formula	space group	system	functional	remark	result
CsEuSiS₄	P2₁2₁2₁	at 300 K	r2SCAN+rVV10	-	median speed of the phonons responsible for heat conduction along the hardest heat-flow direction 1.2 km s⁻¹; κ-weighted median phonon lifetime for transport along the least conductive direction 16 ps
SrPb₃Po₄	Pm3̄m	-	LAK	-	E_form -0.6 eV per atom
Zr₄TiZn	Cmmm	neutral Ti on the Zn site, 36-atom cell	HSE06	-	mean density of states in a window of roughly ±0.4 eV centred on E_F 0.935 states/eV per atom
4H-silicon carbide	-	Mg incorporated on the Si sublattice next to a Si vacancy	HSE06	Mg_Si–v_Si(-4) may not be converged; Mg_Si–v_Si can rearrange into a lower defect; v_Si can rearrange into a lower defect	E_b (positive means attraction) for Mg_Si²⁻ + V_Si²⁻ ⇌ (Mg_Si–V_Si)⁴⁻ -1.61 eV
palladium(II) nitrate (Pd(NO₃)₂)	P2₁/c	-	GW (G0W0 from r2SCAN)	-	theoretical E_g^dir 3.84 eV; Z_VBM 0.72; quasi-particle pole strength at the conduction band bottom 0.72; theoretical E_g (with SOC) 3.83 eV; theoretical E_g^dir (with SOC) 3.83 eV
TiGe₄O₁₀	P1̄	(012) facet	r²SCAN	-	surface energy σ 1.1 J/m²
Ti₃BO	Pnma	(120) facet	r²SCAN	-	surface energy σ 2.6 J/m²
BCAO (BaCo₂(AsO₄)₂)	R3̄	(011̄2) facet, terminated by O over Co, from the bulk band edges	r2SCAN+U	-	surface electron affinity χ 3.3 eV
Bi₂CuSbS₅	Cmc2₁	antimony-121 Mössbauer spectra	r²SCAN	-	Sb Mössbauer isomer shift with respect to InSb -6.49 mm/s; Sb quadrupole coupling constant 4.95 mm/s; Sb-site V_zz -11.3 ×10²¹ V/m²; η_Q(Sb) 0.05
yttrium oxybromide (YOBr)	P4/nmm	-	HSE06+D3	-	effective mass of electrons 0.67 m_0
SrNb₂Cu₂	I4/mmm	-	HISS	-	mean density of states in a window of roughly ±0.2 eV centred on E_F 0.842 states/eV per atom
Y6AlTe2	P-62m	-	r2SCAN+rVV10	-	on-site magnetic moment m_Al -0.04 Bohr magnetons
TaPdZn₂	P4/mmm	-	WC	-	mean density of states in a window of roughly ±0.2 eV centred on E_F 0.426 states/eV per atom; mean Fermi velocity ⟨v_F⟩ 5.511 10⁵ m/s
ZrGa₂	Cmcm	-	PET-OMAD-S (machine-learned potential)	-	lowest zone-center optical phonon frequency (negative if imaginary) 76.56 cm-1